Calculated properties

BaZnBe2(BO3)2F2 [P-3, no. 147] by DFT-r2SCAN -> electric field gradient V_zz at B 2.68 ×10²¹ V/m², η of the EFG at B 0.00, size of the B NMR quadrupolar coupling C_Q 2.63 MHz, highest pure quadrupole resonance frequency of boron 1.32 MHz, electric field gradient V_zz at O -5.80 ×10²¹ V/m², η of the EFG at O 0.99
Zn2PtO4 [Cmmm, no. 65] by DFT-HSE06 -> calculated electronic band gap 3.1 eV
LaNi3Cu [Imma, no. 74] by DFT-r2SCAN -> average volume per atom 16 Å3/atom
Ba2CaPuO6 [C2/m, no. 12] by DFT-HSE06 -> calculated electronic band gap 2.7 eV
ordered AgGaSe1.5S0.5 [C2, no. 5], Se-on-S antisite defect (Se_S), at the allowed chemical potentials that minimize its formation energy by r2SCAN with HSE06 band edges -> formation energy (charge 0, Fermi level at VBM) -0.03 eV
dibarium nitride [P-3m1, no. 164] by r2SCAN+rVV10 -> real relative permittivity (n² − k²) at 633 nm 7.2, imaginary permittivity ε″ at 633 nm 4.5
Y2NiSiO6 [I41/acd, no. 142] by r2SCAN+U -> density ρ 5.03 g/cm^3, energy relative to competing phases 84 meV atom⁻¹
amorphous Al70Si30 oxynitride with 32% N by r2SCAN+rVV10 (remark: a learned potential made the glass) -> harmonic lattice specific heat C_V at 100 K 0.207 kJ/(kg K), harmonic lattice specific heat C_V at 150 K 0.374 kJ/(kg K), harmonic lattice specific heat C_V at 200 K 0.525 kJ/(kg K), harmonic lattice specific heat C_V at 250 K 0.653 kJ/(kg K), harmonic lattice specific heat C_V at 300 K 0.756 kJ/(kg K), harmonic lattice specific heat C_V at 400 K 0.903 kJ/(kg K)
Mo(110) on ZnTiO3(10−14) (ilmenite structure) by r2SCAN+rVV10 -> metal–substrate distance 1.40 Å
Ce2Te7O17Cl2 [P2/c, no. 13] by DFT-r2SCAN -> splitting of the top two valence bands 0.00 eV
CoNi3GeSi3 [Pmm2, no. 25], substitutional Ag on the Ni site (Ag_Ni) (10-fold site), 1 out of 12 by BEEF-vdW (remark: doubtful: it includes the strain energy of another functional's geometry) -> substitution energy 2.3 eV
CdAlAsSe [R3m], holes by r2SCAN + SOC -> Seebeck coefficient α for a doping density of 1e+18/cm³ at 600 K 572 uV/K, Seebeck coefficient α for a doping density of 1e+19/cm³ at 600 K 378 uV/K, Seebeck coefficient α for a doping density of 1e+20/cm³ at 600 K 210 uV/K, Seebeck coefficient α for a doping density of 1e+21/cm³ at 600 K 89 uV/K